DFT results

crystal, symmetry, system, theory, remark, energy relative to the C2/m order with 67% unlike pairs [meV/atom]
Ba3Cu6SiGe2, "C2/m, No. 12", "C2/m ordering, 56% unlike pairs", HSE06, doubtful: it includes the strain energy of another functional's geometry, -0.139